Compound  Symmetry  Functional  Result
AcFePoO₆  P-31c  r2SCAN+U  Fe spin moment magnitude (with SOC) 4.02 μ_B
LaCrWO6  P-31c  r2SCAN+U  Cr spin moment magnitude (with SOC) 2.43 μ_B; net spin magnetic moment including spin–orbit interaction 3.00 μB per formula unit
Na₃Pu₂TiS₆  C2/m  DFT-r2SCAN  Pu spin moment magnitude (with SOC) 4.51 μ_B; Ti spin moment magnitude (with SOC) 0.89 μ_B; net spin magnetic moment including spin–orbit interaction 10.69 μB per formula unit
Pu₂HCl₈  P-1  r2SCAN+U  Pu spin moment magnitude (with SOC) 4.16 μ_B; net spin magnetic moment including spin–orbit interaction 8.71 μB per formula unit
Cs₂LiCrI₆  P-3m1  r2SCAN+U+rVV10  Cr spin moment magnitude (with SOC) 3.22 μ_B
LaNpO2I2  P4mm  r2SCAN+rVV10  Np spin moment magnitude (with SOC) 3.22 μ_B
RbPbMnCl₅  C2/c  r2SCAN+U+rVV10  Mn spin moment magnitude (with SOC) 4.34 μ_B
K3Np(PO4)2  P21/m  DFT-r2SCAN  Np spin moment magnitude (with SOC) 3.35 μ_B; net spin magnetic moment including spin–orbit interaction 3.89 μB per formula unit
FeCoSn₄  I422  DFT-r2SCAN  Fe spin moment magnitude (with SOC) 2.53 μ_B; Co spin moment magnitude (with SOC) 1.33 μ_B
Ac2Mn2O3Se2  I4/mmm  DFT-r2SCAN  Mn spin moment magnitude (with SOC) 3.98 μ_B
orthorhombic perovskite SrUO₃  -  r2SCAN+U  U spin moment magnitude (with SOC) 1.56 μ_B; net spin magnetic moment including spin–orbit interaction 1.90 μB per formula unit
Rb₃ScPu₂Te₆  C2/m  r2SCAN+rVV10  Pu spin moment magnitude (with SOC) 4.79 μ_B
LiTlNpCl₆  P-31c  r2SCAN+rVV10  Np spin moment magnitude (with SOC) 2.72 μ_B; net spin magnetic moment including spin–orbit interaction 2.87 μB per formula unit
ZrTi₂Te₄  C2/m  r2SCAN+rVV10  Zr spin moment magnitude (with SOC) 0.17 μ_B; Ti spin moment magnitude (with SOC) 0.80 μ_B; net spin magnetic moment including spin–orbit interaction 1.63 μB per formula unit
Hf₅TiRh₄  P4/mmm  DFT-r2SCAN  Ti spin moment magnitude (with SOC) 1.29 μ_B
Pb₂BiFeO₆  C2/m  r2SCAN+U  Fe spin moment magnitude (with SOC) 3.92 μ_B